First-principles data

crystal, space group, method, result
Zr₂Ta₄In₃C₃, "C2/c, #15", r2SCAN meta-GGA, plasma frequency 3.03 eV; rms Fermi velocity 4.52 ×10⁵ m/s; resistivity times mean free path 26.0 ×10⁻¹⁶ Ω m²; lowest plasma frequency 2.17 eV; highest plasma frequency 3.44 eV; resistivity times mean free path along best axis 20.8 ×10⁻¹⁶ Ω m²
Ti2Mn3Ge, P63/mmc, r2SCAN meta-GGA, plasma frequency 2.22 eV; rms Fermi velocity 2.16 ×10⁵ m/s; resistivity times mean free path 23.0 ×10⁻¹⁶ Ω m²; lowest plasma frequency 1.91 eV; highest plasma frequency 2.73 eV; resistivity times mean free path along best axis 15.7 ×10⁻¹⁶ Ω m²
Zr₃CoGa, "C2/m, #12", r2SCAN meta-GGA, plasma frequency 2.09 eV; rms Fermi velocity 1.87 ×10⁵ m/s; resistivity times mean free path 23.5 ×10⁻¹⁶ Ω m²; lowest plasma frequency 2.00 eV; highest plasma frequency 2.13 eV; resistivity times mean free path along best axis 22.4 ×10⁻¹⁶ Ω m²
YMnGa, "Pnma, #62", r2SCAN meta-GGA, plasma frequency 1.74 eV; rms Fermi velocity 2.77 ×10⁵ m/s; resistivity times mean free path 47.4 ×10⁻¹⁶ Ω m²; lowest plasma frequency 1.65 eV; highest plasma frequency 1.82 eV; resistivity times mean free path along best axis 43.8 ×10⁻¹⁶ Ω m²
AgIn₂Sn, "P3̄m1, #164", r2SCAN meta-GGA, plasma frequency 7.43 eV; rms Fermi velocity 11.3 ×10⁵ m/s; resistivity times mean free path 10.6 ×10⁻¹⁶ Ω m²; lowest plasma frequency 7.17 eV; highest plasma frequency 7.94 eV; resistivity times mean free path along best axis 9.28 ×10⁻¹⁶ Ω m²
Sc₃CuAl₃Si₂, "P6̄2m, #189", r2SCAN meta-GGA, plasma frequency 3.65 eV; rms Fermi velocity 4.49 ×10⁵ m/s; resistivity times mean free path 17.2 ×10⁻¹⁶ Ω m²; lowest plasma frequency 2.68 eV; highest plasma frequency 4.05 eV; resistivity times mean free path along best axis 14.3 ×10⁻¹⁶ Ω m²
Ho₂Au₂In, "P4/mbm, #127", r2SCAN meta-GGA, plasma frequency 4.02 eV; rms Fermi velocity 4.96 ×10⁵ m/s; resistivity times mean free path 16.8 ×10⁻¹⁶ Ω m²; lowest plasma frequency 3.02 eV; highest plasma frequency 5.51 eV; resistivity times mean free path along best axis 9.30 ×10⁻¹⁶ Ω m²
CeP, Fm-3m, r²SCAN+rVV10, plasma frequency 1.97 eV; rms Fermi velocity 1.61 ×10⁵ m/s; resistivity times mean free path 39.3 ×10⁻¹⁶ Ω m²; spin polarisation of current -59 %
SrEuAg2Sb2, P-3m1, r²SCAN+rVV10, plasma frequency 1.14 eV; rms Fermi velocity 3.72 ×10⁵ m/s; resistivity times mean free path 147 ×10⁻¹⁶ Ω m²; lowest plasma frequency 0.14 eV; highest plasma frequency 1.40 eV; resistivity times mean free path along best axis 98.9 ×10⁻¹⁶ Ω m²
Mg₁₄ZrCu, "P6̄m2, #187", r2SCAN meta-GGA, plasma frequency 4.01 eV; rms Fermi velocity 5.92 ×10⁵ m/s; resistivity times mean free path 19.7 ×10⁻¹⁶ Ω m²; lowest plasma frequency 2.99 eV; highest plasma frequency 4.43 eV; resistivity times mean free path along best axis 16.9 ×10⁻¹⁶ Ω m²
SmNi₂B₂, "C2/c, #15", r2SCAN meta-GGA, plasma frequency 3.35 eV; rms Fermi velocity 3.47 ×10⁵ m/s; resistivity times mean free path 16.1 ×10⁻¹⁶ Ω m²; lowest plasma frequency 2.69 eV; highest plasma frequency 3.70 eV; resistivity times mean free path along best axis 13.6 ×10⁻¹⁶ Ω m²
TiCo₃H, "Pm3̄m, #221", r2SCAN meta-GGA, plasma frequency 3.57 eV; rms Fermi velocity 3.01 ×10⁵ m/s; resistivity times mean free path 14.0 ×10⁻¹⁶ Ω m²; spin polarisation of current -30 %
LaPd₆Si₄, "P6̄m2, #187", r2SCAN meta-GGA, plasma frequency 3.68 eV; rms Fermi velocity 4.62 ×10⁵ m/s; resistivity times mean free path 18.3 ×10⁻¹⁶ Ω m²; lowest plasma frequency 3.29 eV; highest plasma frequency 4.37 eV; resistivity times mean free path along best axis 12.2 ×10⁻¹⁶ Ω m²
V5Zn2C3, R-3m, r2SCAN meta-GGA, plasma frequency 2.27 eV; rms Fermi velocity 2.15 ×10⁵ m/s; resistivity times mean free path 22.8 ×10⁻¹⁶ Ω m²; lowest plasma frequency 1.72 eV; highest plasma frequency 2.50 eV; resistivity times mean free path along best axis 18.8 ×10⁻¹⁶ Ω m²
LaNiRhB₂C, "I4̄m2, #119", r2SCAN meta-GGA, plasma frequency 3.92 eV; rms Fermi velocity 6.58 ×10⁵ m/s; resistivity times mean free path 22.0 ×10⁻¹⁶ Ω m²; lowest plasma frequency 3.74 eV; highest plasma frequency 4.28 eV; resistivity times mean free path along best axis 17.6 ×10⁻¹⁶ Ω m²
Ni₂IrSn₄, "C2/m, #12", r2SCAN meta-GGA, plasma frequency 4.82 eV; rms Fermi velocity 6.01 ×10⁵ m/s; resistivity times mean free path 13.3 ×10⁻¹⁶ Ω m²; lowest plasma frequency 3.35 eV; highest plasma frequency 5.79 eV; resistivity times mean free path along best axis 9.59 ×10⁻¹⁶ Ω m²
BaPdAs, "P6̄m2, #187", r²SCAN+rVV10, plasma frequency 4.34 eV; rms Fermi velocity 6.24 ×10⁵ m/s; resistivity times mean free path 17.9 ×10⁻¹⁶ Ω m²; lowest plasma frequency 1.25 eV; highest plasma frequency 5.24 eV; resistivity times mean free path along best axis 12.7 ×10⁻¹⁶ Ω m²
Ca2YMg3, P4/mmm, r2SCAN meta-GGA, plasma frequency 4.11 eV; rms Fermi velocity 5.00 ×10⁵ m/s; resistivity times mean free path 15.3 ×10⁻¹⁶ Ω m²; lowest plasma frequency 4.01 eV; highest plasma frequency 4.16 eV; resistivity times mean free path along best axis 15.2 ×10⁻¹⁶ Ω m²
BaNi₂As₄, "Fddd, #70", r2SCAN meta-GGA, plasma frequency 2.54 eV; rms Fermi velocity 3.43 ×10⁵ m/s; resistivity times mean free path 28.4 ×10⁻¹⁶ Ω m²; lowest plasma frequency 2.32 eV; highest plasma frequency 2.73 eV; resistivity times mean free path along best axis 24.1 ×10⁻¹⁶ Ω m²
ScZrTa2C4, I4/mmm, r2SCAN meta-GGA, plasma frequency 5.08 eV; rms Fermi velocity 7.91 ×10⁵ m/s; resistivity times mean free path 15.1 ×10⁻¹⁶ Ω m²; lowest plasma frequency 5.01 eV; highest plasma frequency 5.23 eV; resistivity times mean free path along best axis 14.2 ×10⁻¹⁶ Ω m²
ScNiCuSi₂, "I4̄m2, #119", r2SCAN meta-GGA, plasma frequency 5.31 eV; rms Fermi velocity 6.52 ×10⁵ m/s; resistivity times mean free path 11.7 ×10⁻¹⁶ Ω m²; lowest plasma frequency 4.73 eV; highest plasma frequency 6.32 eV; resistivity times mean free path along best axis 8.38 ×10⁻¹⁶ Ω m²
CaIrGa₅, "P4/mmm, #123", r2SCAN meta-GGA, plasma frequency 4.91 eV; rms Fermi velocity 7.82 ×10⁵ m/s; resistivity times mean free path 16.8 ×10⁻¹⁶ Ω m²; lowest plasma frequency 4.67 eV; highest plasma frequency 5.02 eV; resistivity times mean free path along best axis 15.6 ×10⁻¹⁶ Ω m²
TaFe₂Pt, "I4̄m2, #119", r2SCAN meta-GGA, plasma frequency 4.36 eV; rms Fermi velocity 3.82 ×10⁵ m/s; resistivity times mean free path 11.9 ×10⁻¹⁶ Ω m²; lowest plasma frequency 4.05 eV; highest plasma frequency 4.51 eV; resistivity times mean free path along best axis 11.8 ×10⁻¹⁶ Ω m²
CeHf₃N₄, "R3̄m, #166", r2SCAN meta-GGA, plasma frequency 4.88 eV; rms Fermi velocity 5.48 ×10⁵ m/s; resistivity times mean free path 12.3 ×10⁻¹⁶ Ω m²; lowest plasma frequency 4.66 eV; highest plasma frequency 5.29 eV; resistivity times mean free path along best axis 11.1 ×10⁻¹⁶ Ω m²
Ca₁₀Bi₄O₃, "I4/mmm, #139", r²SCAN+rVV10, plasma frequency 2.12 eV; rms Fermi velocity 3.25 ×10⁵ m/s; resistivity times mean free path 38.1 ×10⁻¹⁶ Ω m²; lowest plasma frequency 0.69 eV; highest plasma frequency 2.55 eV; resistivity times mean free path along best axis 26.6 ×10⁻¹⁶ Ω m²
La₂Rh₃ZnGa₄, "P4̄m2, #115", r2SCAN meta-GGA, plasma frequency 4.09 eV; rms Fermi velocity 4.14 ×10⁵ m/s; resistivity times mean free path 12.8 ×10⁻¹⁶ Ω m²; lowest plasma frequency 2.67 eV; highest plasma frequency 4.64 eV; resistivity times mean free path along best axis 9.94 ×10⁻¹⁶ Ω m²
TiPd₈Cu₂, "C2/m, #12", r2SCAN meta-GGA, plasma frequency 3.27 eV; rms Fermi velocity 3.37 ×10⁵ m/s; resistivity times mean free path 18.7 ×10⁻¹⁶ Ω m²; lowest plasma frequency 3.12 eV; highest plasma frequency 3.49 eV; resistivity times mean free path along best axis 17.3 ×10⁻¹⁶ Ω m²
Ta2Fe3Pt4, C2/m, r2SCAN meta-GGA, plasma frequency 3.33 eV; rms Fermi velocity 3.47 ×10⁵ m/s; resistivity times mean free path 16.9 ×10⁻¹⁶ Ω m²; lowest plasma frequency 2.92 eV; highest plasma frequency 3.76 eV; resistivity times mean free path along best axis 13.4 ×10⁻¹⁶ Ω m²
Cs₃Pu₃SbSe₈, "R3̄m, #166", r²SCAN+rVV10, plasma frequency 0.26 eV; rms Fermi velocity 0.34 ×10⁵ m/s; resistivity times mean free path 339 ×10⁻¹⁶ Ω m²; lowest plasma frequency 0.05 eV; highest plasma frequency 0.32 eV; resistivity times mean free path along best axis 238 ×10⁻¹⁶ Ω m²
Ca6InSi2, Immm, r2SCAN meta-GGA, plasma frequency 2.03 eV; rms Fermi velocity 3.13 ×10⁵ m/s; resistivity times mean free path 54.4 ×10⁻¹⁶ Ω m²; lowest plasma frequency 0.94 eV; highest plasma frequency 3.18 eV; resistivity times mean free path along best axis 33.0 ×10⁻¹⁶ Ω m²
Sc₆Ni₅Pt, "Cmmm, #65", r2SCAN meta-GGA, plasma frequency 5.85 eV; rms Fermi velocity 5.72 ×10⁵ m/s; resistivity times mean free path 8.38 ×10⁻¹⁶ Ω m²; lowest plasma frequency 5.78 eV; highest plasma frequency 5.91 eV; resistivity times mean free path along best axis 8.26 ×10⁻¹⁶ Ω m²
MgNbZn6, P4/mmm, r2SCAN meta-GGA, plasma frequency 4.18 eV; rms Fermi velocity 4.67 ×10⁵ m/s; resistivity times mean free path 15.4 ×10⁻¹⁶ Ω m²; lowest plasma frequency 3.81 eV; highest plasma frequency 4.35 eV; resistivity times mean free path along best axis 14.6 ×10⁻¹⁶ Ω m²